Computed values

Task: estimate the r2SCAN+rVV10 result for CsYZn2Se4 (space group P-3m1) (no spin).
Answer: mass density 5.11 g/cm^3 and crystal binding energy relative to isolated atoms 3.78 eV per atom